DFT results

| Crystal | Symmetry | System | Method | Remark | Computed energy gap [eV] | measured |
|---|---|---|---|---|---|---|
| MgMnPt2 | Pmmm | +2.25% uniaxial strain along [110], other dimensions held | PBEsol+DMFT | - | 0.00 | - |
| orthorhombic BaMgPd | Pnma | - | DFT (r2SCAN) | - | 0.00 | - |
| WCuNi2 | I-4m2 | - | hybrid DFT (HSE06) | - | 0.00 | - |
| cubic Mg3NiO4 | Pm-3m | +1.5% uniaxial deformation along [110] | DD-RSH-CAM | - | 6.24 | - |
| monoclinic OsSSb | P21/c | - | GW (G0W0@r2SCAN) | - | 1.60 | band gap = 1.2 eV (thermal gap, from data above 700 K, resistivity vs temperature) |
| monoclinic BiLaNa2S4 | P2/m | - | hybrid DFT (HSE06) | - | 2.57 | - |
| half-Heusler CuMgSb | F-43m | +1.5% (001) biaxial strain | DFT (PBEsol) | - | 0.00 | - |
| ErVO4 | I41/amd | - | hybrid DFT (HSE06) | 4f levels left out | 4.48 | - |
| monoclinic Ag2GdO4 | C2/c | - | hybrid DFT (HSE06) | - | 1.64 | - |
| cubic Fe4TaZn | F-43m | - | hybrid DFT (HSE06) | - | 0.00 | - |
| Remeika phase Rh4Sn13Sr3 | - | - | DFT (r2SCAN) | - | 0.00 | band gap = 0 eV (cP40, a metal, no gap) |
| trigonal LiScSeTe | P3m1 | - | DFT (r2SCAN) | - | 1.35 | - |
| monoclinic Mg2Te3Zn | Cc | - | DFT (r2SCAN) | - | 2.58 | - |
| orthorhombic CdSnZnZr | Pmmm | - | hybrid DFT (HSE06) | - | 0.00 | - |
| russellite Bi2O6W | - | r²SCAN-relaxed geometry | CAM-B3LYP | - | 6.30 | - |
| trigonal C2Ge2TiW3 | P3m1 | cell parameters taken from Nb3TiC2Ge2 | DFT (LDA) | - | 0.00 | - |
| rhombohedral Na4S8Sc3U | R-3m | - | hybrid DFT (HSE06) | - | 0.35 | - |
| rhombohedral BCl2CsO3Zn2 | R32 | - | evGW@r2SCAN | - | 7.55 | - |
| zircon-type O4SiZr | - | - | DFT (LDA) | - | 4.59 | band gap = 6.5 eV (body-centred tetragonal, approximate experimental value) |
| MgMoN2 | P63/mmc | +4.5% shear strain between [0001] and [11-20] | hybrid DFT (HSE06) | - | 1.23 | - |
| PbFeNpO6 | P-31c | - | r2SCAN+U | - | 0.59 | - |
| LuCu2GaS4 | I-4 | - | SCAN | - | 1.65 | - |
| tetragonal ordered LaSb0.8As0.2 | I4/mmm | - | hybrid DFT (HSE06) | - | 0.00 | - |
| tetragonal P2S6Th | P42/m | - | hybrid DFT (HSE06) | - | 3.50 | - |